monoclinic PtCuGa (C2/m) by r2SCAN => cell volume V 167.5 Å³, number of atoms in the cell 12, volume per atom 13.96 Å³